DFT results

* BaRhF5 (P212121): r2SCAN meta-GGA one-dimensional rms displacement of Ba atoms at 0 K 0.039 Å, one-dimensional rms displacement of Rh atoms at 0 K 0.034 Å, one-dimensional rms displacement of F atoms at 0 K 0.064 Å
* Ba2Mg2P3 (C2/m): r²SCAN+rVV10 one-dimensional rms displacement of Ba atoms at 0 K 0.039 Å, one-dimensional rms displacement of Mg atoms at 0 K 0.058 Å, one-dimensional rms displacement of P atoms at 0 K 0.053 Å
* Cu5Ge (Cmmm): r2SCAN meta-GGA one-dimensional rms displacement of Cu atoms at 0 K 0.044 Å, one-dimensional rms displacement of Ge atoms at 0 K 0.042 Å
* Pd8In2Se (P4/mmm): r2SCAN meta-GGA one-dimensional rms displacement of Pd atoms at 0 K 0.038 Å, one-dimensional rms displacement of In atoms at 0 K 0.037 Å, one-dimensional rms displacement of Se atoms at 0 K 0.039 Å